Computed values

r²SCAN predicts that triclinic NaCuZr2F11 [P-1] has an average phonon frequency of the Na atoms of 189 cm^-1, an average phonon frequency of the Cu atoms of 212 cm^-1, an average phonon frequency of the Zr atoms of 249 cm^-1 and an average phonon frequency of the F atoms of 288 cm^-1.

HSE06 gives orthorhombic Sr2ScInSe5 [Cmc21] a calculated min. direct gap of 2.31 eV and a calculated Eg (with SOC) of 2.21 eV.